Calculated properties

[DFT (r2SCAN)] InAlPAs in P3m1: entropy at 298.15 K = 116.92 J/(mol K)
[r²SCAN+rVV10] Ti2Se3S in P-3m1: energy above hull = 4 meV/atom, cohesive energy = 4.86 eV/atom, states at Fermi level = 0.14 per eV per atom, unenhanced Sommerfeld coefficient = 1.98 mJ/(mol K²), density = 4.72 g/cm³
[DFT (r2SCAN)] CsCd13 in Fm-3c: energy above hull = 0.0 meV/atom, cohesive energy = 1.13 eV/atom, states at Fermi level = 0.21 per eV per atom, unenhanced Sommerfeld coefficient = 7.0 mJ/(mol K²), density = 7.82 g/cm³
[r²SCAN+U, harmonic] NiAu3O6 in P3_121: ratio of the lowest phonon gap's upper edge to its lower (1 if there is no gap) by r2SCAN+U = 1.07, zero-point energy by r2SCAN+U = 69.3 meV per atom, vibrational entropy at 298 K by r2SCAN+U = 202 J/(mol K)
[DFT (r2SCAN)] LaRu2Al2B in P4/mmm: energy above hull = 0.0 meV/atom, cohesive energy = 5.67 eV/atom, states at Fermi level = 0.32 per eV per atom, unenhanced Sommerfeld coefficient = 4.56 mJ/(mol K²), density = 6.68 g/cm³
[DFT (r2SCAN)] HfTiNi in Cmcm: energy above hull = 81 meV/atom, cohesive energy = 5.49 eV/atom, states at Fermi level = 0.73 per eV per atom, unenhanced Sommerfeld coefficient = 5.16 mJ/(mol K²), density = 9.76 g/cm³, formation energy with spin-orbit coupling = -0.259 eV/atom
[DFT (r2SCAN)] TmZnSn2 in P4/nmm (remark: 4f levels left out): energy above hull = 33 meV/atom, states at Fermi level = 0.39 per eV per atom, unenhanced Sommerfeld coefficient = 3.64 mJ/(mol K²), density = 8.69 g/cm³, formation energy with spin-orbit coupling = -0.436 eV/atom
[DFT (r2SCAN)] LaRhAu2 in P4/mmm: energy above hull = 119 meV/atom, cohesive energy = 4.64 eV/atom, states at Fermi level = 0.24 per eV per atom, unenhanced Sommerfeld coefficient = 2.24 mJ/(mol K²), density = 13.31 g/cm³, formation energy with spin-orbit coupling = -0.593 eV/atom
[DFT (r2SCAN)] Ti2MnCo9 in R3m: energy above hull = 152 meV/atom, cohesive energy = 4.64 eV/atom, states at Fermi level = 0.64 per eV per atom, unenhanced Sommerfeld coefficient = 18.0 mJ/(mol K²), density = 8.06 g/cm³
[DFT (r2SCAN)] In4SnBi in Pmma: cohesive energy = 2.51 eV/atom, states at Fermi level = 0.43 per eV per atom, unenhanced Sommerfeld coefficient = 6.12 mJ/(mol K²), density = 7.77 g/cm³, formation energy with spin-orbit coupling = 0.013 eV/atom
[DFT (r2SCAN)] HfZr2Ge2 in P4/mbm: energy above hull = 0.0 meV/atom, cohesive energy = 5.96 eV/atom, states at Fermi level = 0.72 per eV per atom, unenhanced Sommerfeld coefficient = 8.55 mJ/(mol K²), density = 8.73 g/cm³, formation energy with spin-orbit coupling = -0.863 eV/atom
[PBEsol+DMFT] Hf6NiGa2 in P-62m, -1.5% [0001] uniaxial strain: electronic heat capacity coefficient γ = 22.995 mJ/(mol K²)
[DFT (r2SCAN)] Pd6Ga2Sb in P-62m: energy above hull = 54 meV/atom, cohesive energy = 4.18 eV/atom, states at Fermi level = 0.34 per eV per atom, unenhanced Sommerfeld coefficient = 7.29 mJ/(mol K²), density = 10.5 g/cm³, formation energy with spin-orbit coupling = -0.530 eV/atom
[DFT (r2SCAN)] BaF4 in P2_1/m: vibrational entropy (50 K) = 18.5 J/(mol K), vibrational entropy (100 K) = 52.0 J/(mol K), vibrational entropy (200 K) = 110.5 J/(mol K), vibrational entropy (298 K) = 153.0 J/(mol K), vibrational entropy (600 K) = 235.0 J/(mol K), vibrational entropy (1000 K) = 297.5 J/(mol K)
[DFT (r2SCAN)] ZrAu2Zn8 in Immm: energy above hull = 75 meV/atom, cohesive energy = 2.38 eV/atom, states at Fermi level = 0.26 per eV per atom, unenhanced Sommerfeld coefficient = 6.8 mJ/(mol K²), density = 9.45 g/cm³, formation energy with spin-orbit coupling = -0.179 eV/atom
[r²SCAN+U, quasi-harmonic to first order, at constant pressure, with the electrons' part, if any] spinel manganous ferrite (MnFe2O4): heat capacity at constant pressure at 300 K by r2SCAN+U = 138.6 J/(mol K); vs observed: heat capacity 149.22 J/(mol K) (298 K)